DFT results

crystal, space group, functional, result
La2RhAuC, P4/mmm, HSE06, cell volume 110.5 Å³; number of formula units Z 1; volume per atom 22.11 Å³
ordered In0.2Ga0.4Al0.4Sb, Imm2, PBE, cell volume 622.2 Å³; number of atoms in the cell 20; volume per atom 31.11 Å³
alpha-Ta2C, P-3m1, PET-MAD-S 1.6 (machine-learned potential), volume of the conventional unit cell 41.47 Å³; number of atoms in the cell 3
As2HfZr, R-3m, r2SCAN, volume of the unit cell (hexagonal axes) 240.1 Å³; number of formula units Z 3; volume per atom 20.01 Å³